Calculated properties

r2SCAN gives zirconium tin oxide (Zr3SnO8) (Cm) an ω_max(Γ) of the simulation cell of 837.6 1/cm and a SnO2–ZrO2 mixing energy (C2/m endmembers as reference) of -2.214 meV/atom. r2SCAN gives Rb2Ra2SO2 (C2/m) an ω_max(Γ) of the simulation cell of 333.4 1/cm and a Rb2Ra2O3–Rb2Ra2S3 mixing energy (C2/m endmembers as reference) of -7.821 meV/atom. r2SCAN gives La4Te2Se2H3F (Cm) an ω_max(Γ) of the simulation cell of 965.6 1/cm and a La2TeSeH2–La2TeSeF2 mixing energy (P-6m2 endmembers as reference) of 2.705 meV/atom. r2SCAN gives zinc cadmium telluride (Zn3CdTe4) (Amm2) an ω_max(Γ) of the simulation cell of 184.3 1/cm and a ZnTe–CdTe mixing energy (P42/mnm endmembers as reference) of 12.56 meV/atom. PET-OMat-S (machine-learned potential) predicts that Lu2ZnIn intermetallic (I4/mmm) has an ω_max(Γ) of the simulation cell of 157.0 1/cm. SevenNet-l3i5 (machine-learned potential) gives MgMoRh2 intermetallic (Cmmm) an ω_max(Γ) of the simulation cell of 303.8 1/cm. LDA gives CaCl2 (R-3m) an ω_max(Γ) of the simulation cell of 301.6 1/cm. r2SCAN+D3(BJ)-ATM gives Fe2P-type BaCl2 an ω_max(Γ) of the simulation cell of 224.4 1/cm.